{"formula": "Ba3LaNb3O12", "sg": "R3m", "xc": "r2SCAN shifted to the HSE06 gap", "onset of direct absorption at 1 per μm [eV]": 4.53, "calculated onset above band gap [eV]": 0.29, "onset of direct absorption at 10 per μm [eV]": 4.67, "direct absorption at 589 nm [per μm]": 0.00, "efficiency of an ideal solar cell 0.5 μm thick by direct absorption [%]": 0.0}
{"formula": "cesium copper vanadium fluoride (Cs₂Cu₃VF₁₂)", "sg": "C2/m", "xc": "r2SCAN+U shifted to the HSE06 gap", "onset of direct absorption at 1 per μm [eV]": 3.56, "calculated onset above band gap [eV]": 0.27, "onset of direct absorption at 10 per μm [eV]": 3.76, "direct absorption at 589 nm [per μm]": 0.00, "efficiency of an ideal solar cell 0.5 μm thick by direct absorption [%]": 1.2}